[r2SCAN with spin–orbit coupling] orthorhombic SnCu₂Te₃ (Imm2) (remark: The undoped crystal's own electrons and holes change the coefficient by 10 μV/K or more up to 10²⁰ per cm³ at 300 K, up to 10²⁰ at 600 K and up to 10²¹ at 900 K, and the second set's often at heavier doping and lower temperature too. Those values, of which some even have their sign reversed, hang on the overlap, and on giving electrons and holes the same relaxation time. r2SCAN can close a real gap. HSE06 gives these bands no gap): ratio of a-axis electrical conductivity to relaxation time at room temperature without doping = 24 ×10¹⁸ per Ω m s, ratio of a-axis electrical conductivity to relaxation time at 600 K without doping = 28 ×10¹⁸ per Ω m s, ratio of a-axis electrical conductivity to relaxation time at 900 K without doping = 34 ×10¹⁸ per Ω m s, b-axis electrical conductivity per relaxation time σ/τ of the undoped material at room temperature = 12 ×10¹⁸ per Ω m s, b-axis electrical conductivity per relaxation time σ/τ of the undoped material at 600 K = 14 ×10¹⁸ per Ω m s, b-axis electrical conductivity per relaxation time σ/τ of the undoped material at 900 K = 17 ×10¹⁸ per Ω m s